Simulation summary

Q: What does PET-OMat-S (machine-learned potential) give for AgInGeSe4 (I-4)?
A: The conventional cell volume is 387.1 Å³ and the number of atoms in the cell is 14.

Task: estimate the r²SCAN result for hexagonal Si2Ta.
Answer: conventional cell volume 129.7 Å³, number of formula units Z 3 and volume per atom 14.41 Å³

Task: estimate the SCAN result for MgZnCd2O4 (Amm2).
Answer: conventional cell volume 232.8 Å³, number of formula units Z 2 and volume per atom 14.55 Å³

Task: estimate the r²SCAN result for Co6FeMn5 (Cmmm).
Answer: conventional cell volume 278.6 Å³ and number of atoms in the cell 24

Q: What does HSEsol give for fangite (AsS4Tl3)?
A: The conventional cell volume (32 atoms) is 870.1 Å³ and the volume per atom is 27.19 Å³.

Q: What does HSE12s give for ClKN2Na (C2/m)?
A: The conventional cell volume (20 atoms) is 409.9 Å³.

Task: estimate the PBEsol result for Ta3TiMn8W4 (Pm-3m).
Answer: conventional cell volume 213.2 Å³ and number of formula units Z 1

Q: What does PET-OMAD-S (machine-learned potential) give for Ru5Ta (P-62m)?
A: The conventional cell volume (Z = 1) is 83.71 Å³.

Task: estimate the PBEsol result for Mg4ZnSe5 (I-4m2).
Answer: conventional cell volume (20 atoms) 507.2 Å³ and volume per atom 25.36 Å³

Task: estimate the RPBE result for BiBr6CuK2 (Fm-3m).
Answer: conventional cell volume (40 atoms) 1396 Å³

Q: What does SevenNet-l3i5 (machine-learned potential) give for trigonal Te?
A: The conventional cell volume (3 atoms) is 106.3 Å³.

Q: What does PBEsol give for In3PbSb3Sn2 (R3)?
A: The conventional cell volume (hexagonal axes) is 775.7 Å³, the number of formula units Z is 3 and the volume per atom is 28.73 Å³.

Q: What does rev-vdW-DF2 give for MoS6W (P4cc)?
A: The conventional cell volume is 383.4 Å³ and the number of formula units Z is 2.

Task: estimate the PBEsol result for BP2Sb (P3m1).
Answer: conventional cell volume (Z = 2) 142.9 Å³

Q: What does PBEsol give for ordered Cd0.5Zn0.5Te (P3m1)?
A: The conventional cell volume (4 atoms) is 124.0 Å³.

Q: What does r2SCAN+rVV10 give for PbFCl-type CaClF?
A: The conventional cell volume is 100.7 Å³ and the number of formula units Z is 2.